Computed values

Compound & Space group & System & Functional & Remark & Result & experiment \\
\hline
tetragonal Cr4Al intermetallic & I4/m & spin-unpolarized & r2SCAN & - & crystal density 6.60 g/cm³; cohesive energy 3.38 eV/atom; density of states at the Fermi energy 0.61 per eV per atom & - \\
tetragonal Mg5Te4S & I-4m2 & - & AMSET without the carriers' screening of phonons (r²SCAN's bands fitted to HSE06's, with spin-orbit coupling) & - & electron mobility at 900 K (AMSET) 23 cm²/Vs; (S²σ)_max (n-type, T = 900 K, AMSET) 2.5 μW/(cm K²); Seebeck coefficient calculated with AMSET at 900 K and an electron concentration of 10¹⁹ cm⁻³ -261 μV/K; peak n-type ZT at 900 K with an assumed lattice thermal conductivity 0.20; second-best-axis μ_n at 900 K computed with AMSET 25 cm²/Vs; electron POP scattering rate at 900 K (undoped crystal) 213.4 per ps & - \\
orthorhombic Mg5AuIn2 intermetallic & Pbam & - & r2SCAN & - & C_abs/V of a small sphere in water (400–700 nm) 7.6 μm²/μm³; C_abs/V of a small sphere in water (700–1350 nm) 2.0 μm²/μm³ & - \\
trigonal cesium sodium cadmium antimonide CsNaCd2Sb2 & P-3m1 & point defect Bi_Sb, 1 in every 8 substituted & r2SCAN & - & N(E) within ~0.4 eV of E_F 0.096 states/eV per atom & - \\
monoclinic Rb2CO3 (rubidium carbonate) & P21/c & - & r2SCAN & - & E_form -1.9 eV/atom & formation enthalpy = -1136 kJ/mol (298 K) \\
monoclinic yttrium zinc sulfide Y8Zn2S & C2/m & - & r2SCAN & - & main component V_zz of the EFG tensor at Zn 3.43 ×10²¹ V/m²; (V_xx − V_yy)/V_zz at the Zn site 0.63; magnitude of e²qQ/h at the Zn site 10.1 MHz; highest pure quadrupole resonance frequency of zinc 2.85 MHz; main component V_zz of the EFG tensor at S 0.64 ×10²¹ V/m²; (V_xx − V_yy)/V_zz at the S site 0.30 & - \\
B1 aluminum nitride & - & electron carriers & HSE06 + SOC & - & S (600 K, doping 1e+18 cm⁻³) -567 μV/K; S (600 K, doping 1e+19 cm⁻³) -370 μV/K; S (600 K, doping 1e+20 cm⁻³) -186 μV/K; S (600 K, doping 1e+21 cm⁻³) -70 μV/K & - \\
cubic GaO (gallium monoxide) & F-43m & - & GAM & - & E_form -1.0 eV/atom & - \\
monoclinic titanium niobium molybdenum selenide Ti2NbMoSe8 & Cm & (100) in-plane biaxial strain of +1.5%, no out-of-plane cell relaxation & rVV10 & - & average nearest-neighbor distance ⟨d_NN⟩ 2.609 Å; minimum first-shell distance around Ti 2.599 Å; largest Ti–ligand distance in the first coordination shell 2.658 Å & - \\
monoclinic C9H11N3O2S & Cc & - & r²SCAN+rVV10 & - & calculated direct band gap 2.61 eV & - \\
hexagonal CuZn5 intermetallic & P-62m & - & r2SCAN & - & imaginary part of the interband dielectric function at 0.5 eV 66; imaginary part of the interband dielectric function at 0.75 eV 18; imaginary part of the interband dielectric function at 1 eV 6.6; imaginary part of the interband dielectric function at 1.25 eV 4.3; imaginary part of the interband dielectric function at 1.5 eV 11; imaginary part of the interband dielectric function at 2 eV 43 & - \\
monoclinic NaLaCoWO6 & P21 & 600 K & r²SCAN+U & - & phonon thermal conductivity in the a direction inside one 100 nm grain 1.7 W m-1 K-1; b-axis lattice thermal conductivity of a single 100 nm grain 1.8 W m-1 K-1; intragranular κ_lat along the c axis (grain size 100 nm) 1.4 W m-1 K-1 & - \\
cubic lithium titanium rhodium germanide LiTiRhGe & F-43m & - & HSE06 & - & cell volume per atom 13 Å³/atom & - \\
rhombohedral MgTi3Rh4 intermetallic & R-3m & - & r2SCAN & - & 3d orbital population per Ti atom (occupied states) 2.8; Ti 3d-band center vs. E_F (occupied states) -3.01 eV; 4d orbital population per Rh atom (occupied states) 8.4; Rh 4d-band center vs. E_F (occupied states) -3.51 eV & - \\
monoclinic cesium rubidium potassium hydride CsRb2K2H5 & C2/m & - & PBEsol & - & Voigt–Reuss–Hill shear modulus 9.17 GPa; VRH Young's modulus 22.02 GPa; isotropic Poisson ratio (VRH) 0.201; aggregate compressional wave velocity V_P 3.108 km/s; S-wave velocity of the polycrystalline material 1.901 km/s & - \\
orthorhombic magnesium titanium nitride MgTiN2 & Pnma & - & r2SCAN & - & elastic shear modulus 86.0 GPa; elastic modulus 221 GPa; Poisson's ratio (μ) 0.29; crystal density 3.64 g/cm³; inverse volume compressibility 174 GPa; elastic anisotropy (universal index) 2.0 & - \\
tetragonal MgPd2Pt5 intermetallic & I4/mmm & - & the Boltzmann equation for a metal (r²SCAN, scaled by Ziman's formula, with PBEsol's spin-orbit correction) & - & phonon-limited resistivity at 77 K from the Ziman formula (r2SCAN, including any spin-orbit correction) 4.23 μΩ cm & - \\
tetragonal Hf5Ru intermetallic & P4/mmm & - & r2SCAN & - & N(E) within ~0.2 eV of E_F 0.939 states/eV per atom & - \\
orthorhombic cobalt hafnium niobium silicide Co4HfNbSi4 & Cmmm & +1.6% uniaxial strain parallel to [100] & PBEsol & - & cell volume per atom 13 Å³/atom & - \\
rhombohedral titanium niobium carbide Ti7NbC4 & R3m & - & HSE06 & - & elastic modulus C33 336.9 GPa; elastic modulus C44 66.68 GPa; isotropic Poisson ratio (VRH) 0.298; aggregate compressional wave velocity V_P 7.203 km/s; S-wave velocity of the polycrystalline material 3.863 km/s; Debye temperature derived from elastic moduli 542.3 K & - \\
monoclinic potassium barium neptunium selenide K3Ba2NpSe6 & C2/m & - & r²SCAN+rVV10 shifted to the HSE06 gap & - & calculated absorption onset energy minus bandgap 0.23 eV; direct optical absorption onset E_onset at 10 μm⁻¹ 1.77 eV; α at 589 nm (direct transitions only) 8.3 per μm; theoretical maximum power conversion efficiency of a 0.5 μm thick solar cell from direct absorption 25.8 % & - \\
orthorhombic Pd2PtAg intermetallic & Cmmm & - & r2SCAN & - & imaginary part of the interband dielectric function at 3 eV 9.1; imaginary part of the interband dielectric function at 5 eV 5.1 & - \\
BaSrY2Se6 & Cm & - & r2SCAN & without LO-TO splitting & top zone-centre optical mode 225 1/cm & - \\
orthorhombic Sr2IrPdIn4 intermetallic & Amm2 & - & r2SCAN & - & imaginary part of the interband dielectric function at 3 eV 11; imaginary part of the interband dielectric function at 5 eV 4.6 & - \\